C13H13IO4S (P-1, no. 2) by r2SCAN+rVV10 -> unit cell volume (64 atoms) 677.1 Å³
In3GaNAs3 (Pm) by SCAN -> unit cell volume 185.5 Å³, number of formula units Z 1
rhombohedral LaAlO3 (R-3c, no. 167) by DFT-PBE -> unit cell volume (hexagonal axes) 336.3 Å³, number of atoms in the cell 30, volume per atom 11.21 Å³
high-temperature monoclinic BiPO4 by r2SCAN+rVV10 -> unit cell volume 159.2 Å³, number of atoms in the cell 12
Ag3PS4 (P-43m, no. 215) by DFT-HSE06 -> unit cell volume (Z = 1) 177.5 Å³, volume per atom 22.19 Å³
Li3Co4Al5 (P4/mmm, no. 123) by DFT-r2SCAN -> unit cell volume (Z = 1) 160.1 Å³
LuCu2Si (Cmcm, no. 63) by DFT-r2SCAN -> unit cell volume (Z = 4) 247.4 Å³, volume per atom 15.46 Å³
LaScN2 (R-3m, no. 166) by r2SCAN+rVV10 -> unit cell volume (hexagonal axes, 12 atoms) 176.2 Å³
Gd3AgGeS7 (P63) by DFT-r2SCAN -> unit cell volume 511.4 Å³, number of formula units Z 2, volume per atom 21.31 Å³
Eu2GeO5 (C2/c, no. 15) by DFT-r2SCAN -> unit cell volume 955.5 Å³, number of atoms in the cell 64
pyrite-type GeN2 by PET-OMAD-S (machine-learned potential) -> unit cell volume (12 atoms) 102.7 Å³, volume per atom 8.560 Å³
RuO2 (P42/mnm, no. 136) by DFT-PBE -> unit cell volume 63.84 Å³, number of atoms in the cell 6
TaV2 (Cmmm) by DFT-PBEsol -> unit cell volume (12 atoms) 175.8 Å³
ordered Na2AuSb0.5As0.5 (Amm2, no. 38) by PET-MAD-S 1.6 (machine-learned potential) -> unit cell volume (16 atoms) 388.8 Å³, volume per atom 24.30 Å³
Sr2CuMnO3S (P4/nmm, no. 129) by DFT-r2SCAN -> unit cell volume (Z = 2) 234.7 Å³, volume per atom 14.67 Å³
beta-CrO(OH) (Pmn21, no. 31) by r2SCAN+rVV10 -> unit cell volume (8 atoms) 61.68 Å³